{"formula": "ILi₄N", "sg": "P4/nmm, No. 129", "xc": "LDA", "cell volume V (Z = 2) [Å³]": 231.0}
{"formula": "Mg4SSe3", "sg": "R3m", "xc": "RPBE", "unit-cell volume (hexagonal axes) [Å³]": 655.8, "number of formula units Z": 3}